First-principles data

| Formula | Symmetry | Theory | Result |
|---|---|---|---|
| tetragonal spinel manganese(II,III) oxide | - | rev-vdW-DF2 | unit cell volume (Z = 4) 308.6 Å³ |
| Hg₂CdTe₃ | I4/mmm | MACE-MPA-0 (machine-learned potential) | unit cell volume (Z = 2) 353.7 Å³ |
| La3RuPt2Sn3 | P-62m | r2SCAN meta-GGA | unit cell volume (9 atoms) 212.5 Å³; volume per atom 23.61 Å³ |
| MgCu₂SiO₃Se | Cm | PBEsol+U | unit cell volume 221.4 Å³; number of formula units Z 2; volume per atom 13.84 Å³ |
| LaCuO2 | P63/mmc | OFR2 | unit cell volume (Z = 2) 141.8 Å³ |
| CsRbNaAs | P6₃mc | MACE-MPA-0 (machine-learned potential) | unit cell volume 323.1 Å³; number of formula units Z 2 |
| Sr₄Cu₄Si₃Ge₅ | Cm | DFT (PBEsol) | unit cell volume 626.8 Å³; number of formula units Z 2 |
| CsCuZn₂Al₂Te₆ | C222₁ | HSE06+D3 | unit cell volume (48 atoms) 1413 Å³ |
| Sr5Pt2Ag2Sb4Cl2 | R-3m | r²SCAN+rVV10 | unit cell volume (hexagonal axes) 1235 Å³; number of formula units Z 3 |
| L12 TiPd3 | Pm-3m | r2SCAN meta-GGA | unit cell volume 59.17 Å³; number of atoms in the cell 4; volume per atom 14.79 Å³ |
| Ir₂CoNi | I4̄m2 | BEEF-vdW | unit cell volume 101.8 Å³; number of formula units Z 2 |
| MgB₂GeO₆ | R3̄ | DFT (PBEsol) | unit cell volume (hexagonal axes) 262.0 Å³; number of atoms in the cell 30; volume per atom 8.734 Å³ |
| In₄BP₃Sb₂ | Cm | r²SCAN+rVV10 | unit cell volume 507.4 Å³; number of formula units Z 2; volume per atom 25.37 Å³ |
| CaFeCO₂ | P4/mmm | SevenNet-0 (machine-learned potential) | unit cell volume (Z = 1) 55.06 Å³ |
| Ti₂W₄Al₂C₅ | P6̄m2 | DFT (PBEsol) | unit cell volume (Z = 1) 150.9 Å³ |
| BaGeO3 | P212121 | r2SCAN meta-GGA | unit cell volume (Z = 4) 341.4 Å³ |